Calculated properties

C15 GdFe2 was studied in r2SCAN+rVV10, where its cell volume V equals 396.2 Å³, its number of atoms in the cell equals 24 and its volume per atom equals 16.51 Å³. Within PET-OMAD-S (machine-learned potential), copper thiophosphate (space group P-43m) is found to have a cell volume V (Z = 1) of 134.1 Å³ and a volume per atom of 16.76 Å³. NaBa2O2Br (space group Imm2) was studied in r2SCAN+rVV10, where its cell volume V equals 295.3 Å³, its number of formula units Z equals 2 and its volume per atom equals 24.61 Å³. C15 ScAl2 was studied in HSE06, where its cell volume V equals 433.0 Å³ and its number of formula units Z equals 8. SnGeO4 (space group P-3m1) was studied in rev-vdW-DF2, where its cell volume V equals 74.70 Å³ and its number of atoms in the cell equals 6. Within r²SCAN, beryllium silicon nitride (space group P3m1) is found to have a cell volume V (4 atoms) of 33.69 Å³. Fe3Ni3SbAs2 (space group P-62m) was studied in r²SCAN (remark: not the ground state), where its cell volume V (9 atoms) equals 124.0 Å³ and its volume per atom equals 13.77 Å³. Within SevenNet-l3i5 (machine-learned potential), NbAsO5 (space group Cc) is found to have a cell volume V of 353.5 Å³ and a number of atoms in the cell of 28. Within r²SCAN, Sr3WP4 (space group P21/c) is found to have a cell volume V of 888.6 Å³ and a number of atoms in the cell of 32. Within r2SCAN+rVV10, Pb2PtI6 (space group P21/c) is found to have a cell volume V of 694.8 Å³ and a number of formula units Z of 2. Be4Sn4P4Bi3Sb (space group P1) was studied in PBEsol, where its cell volume V equals 383.0 Å³ and its number of formula units Z equals 1. Li2NiCu5 (space group F222) was studied in r²SCAN, where its cell volume V equals 736.0 Å³, its number of atoms in the cell equals 64 and its volume per atom equals 11.50 Å³. Within r²SCAN, arsenic(III) iodide (space group R-3) is found to have a cell volume V (hexagonal axes) of 1011 Å³ and a number of formula units Z of 6. Within r²SCAN, CsK2InO3 (space group C2/m) is found to have a cell volume V of 611.0 Å³ and a number of formula units Z of 4. Within PBE, chalcopyrite silver indium diselenide (space group I-42d) is found to have a cell volume V (16 atoms) of 463.2 Å³. Within PET-OMAD-S (machine-learned potential), BaScAgS2Se (space group Cmcm) is found to have a cell volume V (Z = 4) of 553.1 Å³. K4(H6TeO6)(P4O12)·2H2O (space group C2/c) was studied in r²SCAN, where its cell volume V (156 atoms) equals 1869 Å³. Within PBE, Co4HfZrSi2Ge2 (space group Amm2) is found to have a cell volume V of 281.2 Å³ and a number of atoms in the cell of 20. fcc cobalt was studied in CHGNet 0.3.0 (machine-learned potential), where its cell volume V equals 43.04 Å³ and its number of atoms in the cell equals 4. Within r²SCAN, Hf2GaAl (space group I41md) is found to have a cell volume V of 301.0 Å³, a number of formula units Z of 4 and a volume per atom of 18.81 Å³. Within r2SCAN+rVV10, InGaSe3 (space group P61) is found to have a cell volume V of 796.2 Å³, a number of formula units Z of 6 and a volume per atom of 26.54 Å³. Within vdW-DF2, Ba3Mg2Cu2Bi4 (space group P-3m1) is found to have a cell volume V of 390.8 Å³ and a number of atoms in the cell of 11. Within PW91, ScGaN2 (space group R-3m) is found to have a cell volume V (hexagonal axes) of 128.4 Å³, a number of formula units Z of 3 and a volume per atom of 10.70 Å³. VCrN2 (space group Pmm2) was studied in PBE, where its cell volume V equals 33.40 Å³, its number of formula units Z equals 1 and its volume per atom equals 8.350 Å³. aluminium tantalate (space group P2/c) was studied in HSE06, where its cell volume V equals 120.1 Å³ and its number of atoms in the cell equals 12. MgLaIr2Ge2 (space group P-3m1) was studied in PBEsol, where its cell volume V (6 atoms) equals 111.4 Å³. Cd4Hg2S3Te3 (space group Cm) was studied in PET-OMAD-S (machine-learned potential), where its cell volume V (24 atoms) equals 704.0 Å³. Within r2SCAN+rVV10, TaAsS2 (space group R-3m) is found to have a cell volume V (hexagonal axes, 24 atoms) of 499.2 Å³. zincblende gallium(III) arsenide (space group F-43m) was studied in PBE, where its cell volume V (Z = 4) equals 189.9 Å³. Within PET-MAD-S 1.6 (machine-learned potential), Li4BaSb2 (space group R-3m) is found to have a cell volume V (hexagonal axes, 21 atoms) of 520.2 Å³. Within PBEsol, Y6AlSnC2 (space group Fm-3m) is found to have a cell volume V (40 atoms) of 903.8 Å³. MgPbZn4Te6 (space group P3m1) was studied in LDA, where its cell volume V equals 371.5 Å³, its number of formula units Z equals 1 and its volume per atom equals 30.96 Å³.